Calculated properties

* GaInAsSb in P3m1: SCAN volume of the conventional unit cell 113.8 Å³, number of formula units Z 1
* Mn$_{7}$Y$_{8}$TlO$_{24}$ in P$\bar{1}$: r2SCAN+U volume of the conventional unit cell (40 atoms) 467.2 Å³, volume per atom 11.68 Å³
* CrSr$_{3}$N$_{3}$ in P6$_{3}$/m: PBE volume of the conventional unit cell 277.8 Å³, number of formula units Z 2
* Th$_{4}$CSe$_{3}$ in R$\bar{3}$m: r2SCAN volume of the conventional unit cell (hexagonal axes) 587.5 Å³, number of atoms in the cell 24
* InYSr$_{2}$Te$_{5}$ in Cmc2$_{1}$: PBE volume of the conventional unit cell 1256 Å³, number of atoms in the cell 36, volume per atom 34.90 Å³
* gallium(III) nitride in P6$_{3}$/mmc: rev-vdW-DF2 volume of the conventional unit cell 63.25 Å³, number of atoms in the cell 4
* Zn4S3Se in P3m1: PBE volume of the conventional unit cell 336.3 Å³, number of atoms in the cell 16
* OsFe$_{2}$Mn$_{2}$F$_{15}$ in P2$_{1}$/c: r2SCAN+U volume of the conventional unit cell 1091 Å³, number of formula units Z 4, volume per atom 13.64 Å³
* NbMoTiC$_{3}$ in C2: r2SCAN+SOC volume of the conventional unit cell (12 atoms) 126.5 Å³
* CaPtNiGa2 in I-4m2: SevenNet-l3i5 (machine-learned potential) (remark: doubtful: it relaxed to a cell whose proportions differ from the given one's by over 8%) volume of the conventional unit cell 183.4 Å³, number of formula units Z 2, volume per atom 18.34 Å³
* Al$_{3}$Ga$_{2}$InSb$_{6}$ in P3m1: r2SCAN+D3(BJ)+SOC volume of the conventional unit cell (Z = 1) 356.5 Å³, volume per atom 29.71 Å³
* BiScCa$_{2}$O$_{6}$ in Fm$\bar{3}$m: r2SCAN volume of the conventional unit cell 546.4 Å³, number of formula units Z 4, volume per atom 13.66 Å³
* sodium ditungstate in Cmce: r2SCAN volume of the conventional unit cell 1263 Å³, number of atoms in the cell 88
* Ag$_{2}$BaAs$_{2}$ in I4/mmm: PBEsol volume of the conventional unit cell (Z = 2) 225.4 Å³
* Pb2ZrNbO6 in Fm-3m: SevenNet-l3i5 (machine-learned potential) volume of the conventional unit cell (40 atoms) 576.4 Å³
* Zn$_{3}$CdMg$_{2}$O$_{6}$ in C2: PBE volume of the conventional unit cell 310.2 Å³, number of formula units Z 2, volume per atom 12.93 Å³